{"formula": "příbramite (copper antimony diselenide)", "xc": "r²SCAN+rVV10", "hole effective mass along [100] [mₑ]": 1.4, "hole mass along the b-axis [mₑ]": 1.5, "hole eff. mass (c direction) [mₑ]": 2.3}
{"formula": "silver iron scandium oxide (Ag₂FeScO₄)", "sg": "#164", "xc": "r²SCAN+U shifted to the HSE06 gap", "RI at 589 nm (polarization ⊥ c)": 2.55, "refractive index for 589 nm light polarised parallel to the c-axis": 2.39}
{"formula": "scandium titanium cobalt antimonide (ScTiCo₂Sb₂)", "sg": "#31", "xc": "r2SCAN meta-GGA", "per-atom electron population of the occupied Sc(3d) states": 1.9, "centre of gravity of the occupied Sc 3d states with respect to the Fermi energy [eV]": -1.76, "per-atom electron population of the occupied Ti(3d) states": 2.9, "centre of gravity of the occupied Ti 3d states with respect to the Fermi energy [eV]": -1.47, "per-atom electron population of the occupied Co(3d) states": 8.1, "centre of gravity of the occupied Co 3d states with respect to the Fermi energy [eV]": -1.18}
{"formula": "full-Heusler Sr₂AuBi", "xc": "DFT (PBEsol)", "Voigt-Reuss-Hill Poisson ratio ν_VRH": 0.260, "longitudinal wave velocity of the polycrystalline aggregate [km/s]": 2.999, "S-wave velocity of the polycrystalline material [km/s]": 1.707, "θ_D^el [K]": 181.2}
{"formula": "tetragonal cesium hydrogen difluoride", "case": "n-type carriers", "xc": "HSE06+SOC", "Seebeck coefficient α for a doping density of 1e+18/cm³ at 900 K [μV/K]": -551, "Seebeck coefficient α for a doping density of 1e+19/cm³ at 900 K [μV/K]": -354, "Seebeck coefficient α for a doping density of 1e+20/cm³ at 900 K [μV/K]": -169}
{"formula": "rubidium gadolinium chromium oxide (Rb₅GdCr₄O₁₆)", "sg": "#10", "xc": "r2SCAN meta-GGA", "per-atom electron population of the occupied Rb(4p) states": 6.0, "occupied Rb 4p band center relative to the valence band maximum [eV]": -8.44, "per-atom electron population of the occupied Gd(5d) states": 1.1, "occupied Gd 5d band center relative to the valence band maximum [eV]": -2.92, "per-atom electron population of the occupied Gd(4f) states": 7.1, "occupied Gd 4f band center relative to the valence band maximum [eV]": -2.77}
{"formula": "ZrF₄·3H₂O", "sg": "#14", "xc": "r²SCAN+rVV10", "stiffness matrix element C44 [GPa]": 22.4, "stiffness matrix element C55 [GPa]": 11.6, "stiffness matrix element C66 [GPa]": 10.0, "stiffness matrix element C15 [GPa]": -2.0, "stiffness matrix element C25 [GPa]": -11.8, "stiffness matrix element C35 [GPa]": -13.8}
{"formula": "yttrium palladium aluminum germanide (Y₃PdAl₃Ge₂)", "sg": "#189", "xc": "r2SCAN meta-GGA", "unscreened free-electron (Drude) plasma energy [eV]": 3.08, "unscreened plasma energy (minimum over polarisation directions) [eV]": 2.66, "ħω of the lowest plasmon [eV]": 15.01, "solar absorptivity of the opaque material [%]": 48, "visible light transmission (VLT) through a 10 nm film [%]": 23, "hyperbolic spectral bandwidth Δ(ħω) [eV]": 0.00}
{"formula": "tantalum vanadium oxide (TaVO₅)", "sg": "#14", "case": "v_O, site 4e at 0.01 0.52 0.26, in the growth that favours it most", "xc": "r²SCAN with HSE06 band edges", "remark": "further charges may be stable", "defect formation energy at mid-gap [eV]": -0.33}
{"formula": "cesium strontium protactinium sulfide (CsSr₂PaS₅)", "sg": "#71", "xc": "r²SCAN+rVV10", "nearest-neighbour Pa–S distance [Å]": 2.58, "nearest-neighbour Sr–S distance [Å]": 2.92, "nearest-neighbour Cs–S distance [Å]": 3.77}
{"formula": "n = 2 Ruddlesden–Popper Sr₃Ti₂O₇", "xc": "HSE06 hybrid DFT", "calculated minimum vertical gap between the valence and conduction bands [eV]": 3.76, "density ρ [g cm⁻³]": 5.08, "energy relative to competing phases [meV atom⁻¹]": -2}
{"formula": "lanthanum nickel platinum phosphide (La₂NiPt₃P₄)", "sg": "#115", "xc": "r2SCAN meta-GGA", "electric field gradient (EFG) V_zz at lanthanum nuclei [×10²¹ V/m²]": 1.81, "η_Q(La)": 0.84, "La quadrupolar coupling constant C_Q (absolute value) [MHz]": 9.03, "highest La NQR frequency [MHz]": 1.79, "electric field gradient (EFG) V_zz at nickel nuclei [×10²¹ V/m²]": 0.51, "η_Q(Ni)": 0.00}
{"formula": "Ag3Ga2AlSe6", "sg": "I-4", "case": "(103) surface, ending in 3 Se over 3 Ga, from the bulk band edges", "xc": "HSE06 hybrid DFT", "valence band maximum below the vacuum level [eV]": 6.19}
{"formula": "B82-Zr₂Al", "sg": "#194", "xc": "HSE06 hybrid DFT", "calculated E_g [eV]": 0.00, "measured": "Zr2Al (phase not stated): band gap 0 eV (metallic, no gap)"}
{"formula": "PbSe (lead selenide)", "sg": "#139", "xc": "r²SCAN+rVV10", "energy separation ΔE to the next valence band [eV]": 0.80}
{"formula": "Mg₃TeO₆ (magnesium orthotellurate)", "sg": "#148", "xc": "r2SCAN meta-GGA", "effective mass of electrons [mₑ]": 0.46}